Compound  Space group  Method  Remark  Result
tetragonal CuCoPd2As2  P-4m2  HISS  doubtful: the cell isn't fully relaxed  volume of the conventional unit cell 89.76 Å³; number of atoms in the cell 6; volume per atom 14.96 Å³
monoclinic cadmium germanium diphosphide (CdGeP2)  Cm  PET-OMAD-S (machine-learned potential)  -  unit cell volume (Z = 2) 181.9 Å³
zinc-blende GaSb  F-43m  PBE+D3(BJ)  -  unit cell volume (8 atoms) 230.7 Å³; volume per atom 28.84 Å³
MgCdTe2  P3m1  GGA-PBEsol  -  unit cell volume (4 atoms) 134.4 Å³
monoclinic WNb3Si3Ge  Pm  LDA  -  conventional cell volume 124.5 Å³; number of formula units Z 1
macedonite (lead(II) titanate)  -  LDA  -  conventional cell volume 60.41 Å³; number of formula units Z 1
hexagonal BeCrN2  P6_3mc  r²SCAN  -  unit cell volume (Z = 2) 60.56 Å³
monoclinic MgHgZn6SeSTe6  Cm  SevenNet-l3i5 (machine-learned potential)  -  conventional cell volume 925.6 Å³; number of formula units Z 2
orthorhombic MgCd2S3  Cmc2_1  r2SCAN+rVV10  -  unit-cell volume (24 atoms) 579.4 Å³; volume per atom 24.14 Å³
monoclinic ThS2Br2  C2/m  r2SCAN+rVV10  -  volume of the unit cell (Z = 4) 624.6 Å³; volume per atom 31.23 Å³
kappa-Co3AlC  Pm-3m  r²SCAN  -  unit-cell volume (Z = 1) 51.40 Å³; volume per atom 10.28 Å³
cubic Al2CrS4  Fd-3m  r²SCAN  -  volume of the unit cell (56 atoms) 1026 Å³
4H-carborundum  -  r²SCAN  -  cell volume V 82.65 Å³; number of atoms in the cell 8; volume per atom 10.33 Å³
orthorhombic Ta9S  Amm2  r2SCAN+D4  -  cell volume (Z = 2) 349.8 Å³
K5Mn2O8(O2)2  P-1  r²SCAN  -  unit cell volume (19 atoms) 309.3 Å³
tetragonal ScNiGa5  P4/mmm  r2SCAN+rVV10  -  unit cell volume (Z = 1) 110.2 Å³; volume per atom 15.75 Å³
KLi2Sb  Fm-3m  r2SCAN+rVV10  -  unit cell volume 366.9 Å³; number of formula units Z 4; volume per atom 22.93 Å³
trigonal CsRbCdFeH6  P3m1  PET-OMat-S (machine-learned potential)  -  volume of the unit cell (Z = 1) 171.6 Å³
tetragonal Mg2WPt3  P4/mmm  SOGGA  -  cell volume 91.03 Å³; number of formula units Z 1
orthorhombic ditantalum pentoxide (Ta2O5)  Pmmn  r²SCAN  -  volume of the unit cell (14 atoms) 194.2 Å³
CuAu-ordered GaAlAs2  P-4m2  GFN1-xTB (tight binding)  -  unit cell volume 91.23 Å³; number of formula units Z 1
orthorhombic SrNb2O4  Pmmn  r²SCAN  -  volume of the unit cell 375.5 Å³; number of formula units Z 4; volume per atom 13.41 Å³
hexagonal LaMg6Ag4  P-6m2  r²SCAN  -  cell volume V 236.7 Å³; number of formula units Z 1
Ag2FeGaF7  Imma  PBE+U  -  volume of the unit cell (Z = 4) 626.1 Å³